| Compound | Space group | Case | Theory | Remark | Result |
|---|---|---|---|---|---|
| NbSb2 | I4/mcm | - | r2SCAN | - | V_zz(Nb) -4.94 ×10²¹ V/m²; niobium electric field gradient (EFG) asymmetry parameter 0.00; magnitude of the Nb quadrupole coupling constant 38.2 MHz; highest Nb NQR frequency 6.37 MHz; V_zz(Sb) -12.6 ×10²¹ V/m²; antimony electric field gradient (EFG) asymmetry parameter 0.87 |
| Hf₄BiAsP₂ | P-6m2 | - | r2SCAN | - | mean atoms-in-molecules (AIM) basin volume for Hf 14.2 Å3; mean atoms-in-molecules (AIM) basin volume for Bi 31.4 Å3; mean atoms-in-molecules (AIM) basin volume for As 25.7 Å3; mean atoms-in-molecules (AIM) basin volume for P 22.9 Å3 |
| Li₂MnInS₄ | P2/m | - | r2SCAN | - | V_zz(Mn) 0.59 ×10²¹ V/m²; manganese electric field gradient (EFG) asymmetry parameter 0.03; magnitude of the Mn quadrupole coupling constant 4.70 MHz; highest Mn NQR frequency 1.41 MHz; V_zz(In) -1.25 ×10²¹ V/m²; indium electric field gradient (EFG) asymmetry parameter 0.11 |
| Cs₂SrV₄O₁₂(0 0 1) surface | P4/mmm | terminated by a half layer of Cs₂Sr, with 4 O beneath, from the bulk band edges | HSE06 | - | surface EA 2.55 eV |
| La₃AgO₆ | P2/m | native oxygen interstitial (Oᵢ) | r2SCAN with HSE06 band edges | - | (−2/−1) level relative to the valence band maximum 1.93 eV; (−2/−1) level's depth below the conduction band minimum 0.54 eV |
| Ga₄AlSb₅ | R3m | - | r2SCAN+rVV10 | - | V_zz(Al) 0.071 ×10²¹ V/m²; aluminum electric field gradient (EFG) asymmetry parameter 0.00; magnitude of the Al quadrupole coupling constant 0.252 MHz; highest Al NQR frequency 0.076 MHz |
| KNa2IrCl6 | R3 | - | r2SCAN with spin–orbit coupling | - | r²SCAN bandgap including SOC 2.40 eV |
| Cs₂SmReN₄ | Pmn2₁ | - | r2SCAN, from the elastic constants | - | longitudinal elastic wave velocity of the polycrystalline aggregate 3.64 km/s; v_t (polycrystal) 1.87 km/s; Θ_D (elastic) 218 K |
| NaDyPd₆O₈ | Pm-3 | - | r2SCAN | - | wavelength of the reflectance dip 500 nm; reflectivity at the dip 30 % |
| UMn₄Al₈(0 0 1) surface | I4/mmm | - | r2SCAN | - | surface formation energy 2.04 J/m2 |
| MgZnS₂ | P-4m2 | antisite zinc on the sulfur sublattice (Zn(S)) | HSE06 | further charges may be stable | (−1/0) level relative to the valence band maximum 3.32 eV; (−1/0) level's depth below the conduction band minimum 0.49 eV |
| LiCeSnCl6 | P-31c | - | r2SCAN+U shifted to the HSE06 gap | - | ordinary index n_o at 589 nm (E ⊥ c) 1.83; RI at 589 nm (along c) 1.81 |
| BaYAgTe₃ | Cmcm | strontium at the silver position (Sr(Ag)), under the most favorable growth conditions for the defect | r2SCAN+rVV10 with HSE06 band edges | - | formation energy with the Fermi level at midgap 2.43 eV |
| BaSrPdF₆ | Aea2 | - | r2SCAN | - | ∂E_g/∂p 8.8 meV/GPa; computed slope of E_g versus the natural logarithm of volume -0.57 eV; computed V(∂E_g^dir/∂V) -0.44 eV; bulk modulus −V(∂P/∂V) 64.9 GPa |
| Be(NO₃)₂·4H₂O | I-42d | - | r2SCAN+rVV10 | - | electron DOS effective mass 10 mₑ; conduction band effective density of states N_c at 300 K 8.5e+20 cm^-3; energy difference between the first and second conduction bands 0.00 eV; effective mass of a hole (m*_h) 12 mₑ; valence band DOS mass 8.8 mₑ; effective density of states for holes at T = 300 K 6.5e+20 cm^-3 |
| LuTe3 | Cmcm | - | r2SCAN+rVV10 | - | shear modulus 24.6 GPa; modulus of elasticity in tension 63.0 GPa; Poisson's coefficient ν 0.28; D_calc 7.96 g cm⁻³; bulk modulus −V(∂P/∂V) 42.7 GPa; elastic anisotropy (universal index) 2.3 |